Calculated properties

* Ba4FSb2 (No. 139): r2SCAN+rVV10 unscreened intraband plasma energy 2.20 eV, minimum unscreened ħω_p over polarizations 1.69 eV, lowest volume plasmon energy Ep 8.28 eV, solar absorptance of an opaque sample 70 %, luminous transmittance of a 10 nm thick film 45 %, width of the hyperbolic frequency range 0.01 eV
* Pd2NiSi (palladium nickel silicide) (No. 63): r2SCAN unscreened intraband plasma energy 4.89 eV, minimum unscreened ħω_p over polarizations 4.53 eV, lowest volume plasmon energy Ep 14.53 eV, localised surface plasmon Q factor (−ε1/ε2) for 633 nm light 0.26, solar absorptance of an opaque sample 39 %, luminous transmittance of a 10 nm thick film 28 %
* Ca-Ir-Pt-Ga compound CaIrPtGa2 (No. 129): r2SCAN unscreened intraband plasma energy 4.54 eV, minimum unscreened ħω_p over polarizations 3.18 eV, lowest volume plasmon energy Ep 13.84 eV, localised surface plasmon Q factor (−ε1/ε2) for 633 nm light 0.21, solar absorptance of an opaque sample 38 %, luminous transmittance of a 10 nm thick film 22 %
* Ge2Nb3Ru3Si (No. 157): r2SCAN unscreened intraband plasma energy 2.76 eV, minimum unscreened ħω_p over polarizations 1.93 eV, lowest volume plasmon energy Ep 21.34 eV, solar absorptance of an opaque sample 42 %, luminous transmittance of a 10 nm thick film 13 %, width of the hyperbolic frequency range 0.00 eV
* Ca-Nb-Ir compound CaNbIr (No. 129): r2SCAN unscreened intraband plasma energy 3.97 eV, minimum unscreened ħω_p over polarizations 1.92 eV, lowest volume plasmon energy Ep 13.11 eV, solar absorptance of an opaque sample 55 %, luminous transmittance of a 10 nm thick film 35 %, width of the hyperbolic frequency range 0.00 eV
* RbSrSnSe3 (rubidium strontium tin selenide) (No. 63): r2SCAN+rVV10 unscreened intraband plasma energy 2.51 eV, minimum unscreened ħω_p over polarizations 0.14 eV, lowest volume plasmon energy Ep 1.80 eV, interband transition threshold 2.43 eV, width of the transparency window above the plasmon 0.62 eV, solar absorptance of an opaque sample 72 %
* Y4AlSe3 (Cmmm): r2SCAN+rVV10 unscreened intraband plasma energy 3.57 eV, minimum unscreened ħω_p over polarizations 3.32 eV, lowest volume plasmon energy Ep 12.17 eV, localised surface plasmon Q factor (−ε1/ε2) for 633 nm light 0.01, solar absorptance of an opaque sample 54 %, luminous transmittance of a 10 nm thick film 46 %
* Ti4TaB6 (titanium tantalum boride) (No. 65): r2SCAN unscreened intraband plasma energy 3.84 eV, minimum unscreened ħω_p over polarizations 2.73 eV, lowest volume plasmon energy Ep 21.83 eV, solar absorptance of an opaque sample 47 %, luminous transmittance of a 10 nm thick film 24 %, width of the hyperbolic frequency range 0.00 eV
* Ba-Pd-Zn compound Ba3Pd3Zn8 (No. 71): r2SCAN unscreened intraband plasma energy 3.66 eV, minimum unscreened ħω_p over polarizations 2.88 eV, lowest volume plasmon energy Ep 9.71 eV, localised surface plasmon Q factor (−ε1/ε2) for 633 nm light 0.63, solar absorptance of an opaque sample 37 %, luminous transmittance of a 10 nm thick film 37 %
* Ta-Ru-Al compound Ta5Ru6Al (No. 71): r2SCAN unscreened intraband plasma energy 3.46 eV, minimum unscreened ħω_p over polarizations 2.90 eV, lowest volume plasmon energy Ep 23.53 eV, solar absorptance of an opaque sample 44 %, luminous transmittance of a 10 nm thick film 17 %, width of the hyperbolic frequency range 0.00 eV
* ScGaGe (scandium gallium germanide) (No. 65): r2SCAN unscreened intraband plasma energy 5.50 eV, minimum unscreened ħω_p over polarizations 5.08 eV, lowest volume plasmon energy Ep 15.66 eV, localised surface plasmon Q factor (−ε1/ε2) for 633 nm light 0.30, solar absorptance of an opaque sample 34 %, luminous transmittance of a 10 nm thick film 21 %
* MgRhSn (F-43m): r2SCAN unscreened intraband plasma energy 6.91 eV, lowest volume plasmon energy Ep 14.68 eV, localised surface plasmon Q factor (−ε1/ε2) for 633 nm light 0.82, solar absorptance of an opaque sample 28 %, luminous transmittance of a 10 nm thick film 39 %, mean interband ε″ (800–2500 nm) 26
* Li-Cd-Al compound Li4CdAl3 (No. 115): r2SCAN unscreened intraband plasma energy 5.18 eV, minimum unscreened ħω_p over polarizations 4.96 eV, lowest volume plasmon energy Ep 1.37 eV, width of the transparency window above the plasmon 0.00 eV, solar absorptance of an opaque sample 43 %, luminous transmittance of a 10 nm thick film 16 %
* Mg-Hf-Ir compound Mg3HfIr4 (No. 123): r2SCAN unscreened intraband plasma energy 6.34 eV, minimum unscreened ħω_p over polarizations 6.26 eV, lowest volume plasmon energy Ep 18.96 eV, solar absorptance of an opaque sample 38 %, luminous transmittance of a 10 nm thick film 21 %, width of the hyperbolic frequency range 0.00 eV
* Zr-Ta-Ni compound ZrTaNi2 (No. 38): r2SCAN unscreened intraband plasma energy 3.18 eV, minimum unscreened ħω_p over polarizations 2.70 eV, lowest volume plasmon energy Ep 16.47 eV, solar absorptance of an opaque sample 42 %, luminous transmittance of a 10 nm thick film 21 %, width of the hyperbolic frequency range 0.00 eV
* AgGa3Sn (P21/m): r2SCAN unscreened intraband plasma energy 6.48 eV, minimum unscreened ħω_p over polarizations 5.60 eV, lowest volume plasmon energy Ep 13.21 eV, localised surface plasmon Q factor (−ε1/ε2) for 633 nm light 1.1, solar absorptance of an opaque sample 21 %, luminous transmittance of a 10 nm thick film 15 %
* Ba-Cu-Al compound Ba2Cu2Al3 (No. 12): r2SCAN unscreened intraband plasma energy 3.82 eV, minimum unscreened ħω_p over polarizations 3.46 eV, lowest volume plasmon energy Ep 10.54 eV, solar absorptance of an opaque sample 43 %, luminous transmittance of a 10 nm thick film 25 %, width of the hyperbolic frequency range 0.00 eV
* Ca2GeNi4Sb3 (No. 115): r2SCAN unscreened intraband plasma energy 4.59 eV, minimum unscreened ħω_p over polarizations 3.79 eV, lowest volume plasmon energy Ep 15.21 eV, localised surface plasmon Q factor (−ε1/ε2) for 633 nm light 0.37, solar absorptance of an opaque sample 42 %, luminous transmittance of a 10 nm thick film 46 %
* Ba-Ag-Bi compound Ba3Ag4Bi4 (No. 71): r2SCAN+rVV10 unscreened intraband plasma energy 2.07 eV, minimum unscreened ħω_p over polarizations 0.68 eV, lowest volume plasmon energy Ep 10.39 eV, solar absorptance of an opaque sample 55 %, luminous transmittance of a 10 nm thick film 20 %, width of the hyperbolic frequency range 0.21 eV
* Hf2TaC2 (C2/c): r2SCAN unscreened intraband plasma energy 3.89 eV, minimum unscreened ħω_p over polarizations 3.20 eV, lowest volume plasmon energy Ep 21.41 eV, solar absorptance of an opaque sample 50 %, luminous transmittance of a 10 nm thick film 33 %, width of the hyperbolic frequency range 0.00 eV
* Cu-Ag compound CuAg4 (No. 139): r2SCAN unscreened intraband plasma energy 8.85 eV, minimum unscreened ħω_p over polarizations 8.64 eV, lowest volume plasmon energy Ep 7.31 eV, localised surface plasmon Q factor (−ε1/ε2) for 633 nm light 9.8, solar absorptance of an opaque sample 12 %, luminous transmittance of a 10 nm thick film 59 %
* La-Pd-Sn compound LaPd6Sn4 (No. 187): r2SCAN unscreened intraband plasma energy 3.53 eV, minimum unscreened ħω_p over polarizations 3.27 eV, lowest volume plasmon energy Ep 12.92 eV, localised surface plasmon Q factor (−ε1/ε2) for 633 nm light 0.04, solar absorptance of an opaque sample 42 %, luminous transmittance of a 10 nm thick film 29 %
* TiMnSi (titanium manganese silicide) (No. 189): r2SCAN unscreened intraband plasma energy 2.22 eV, minimum unscreened ħω_p over polarizations 1.55 eV, lowest volume plasmon energy Ep 18.81 eV, localised surface plasmon Q factor (−ε1/ε2) for 633 nm light 0.06, solar absorptance of an opaque sample 46 %, luminous transmittance of a 10 nm thick film 27 %
* Ag-Zn-Ga compound Ag2ZnGa (No. 44): r2SCAN unscreened intraband plasma energy 8.10 eV, minimum unscreened ħω_p over polarizations 8.03 eV, lowest volume plasmon energy Ep 11.61 eV, localised surface plasmon Q factor (−ε1/ε2) for 633 nm light 0.69, solar absorptance of an opaque sample 22 %, luminous transmittance of a 10 nm thick film 17 %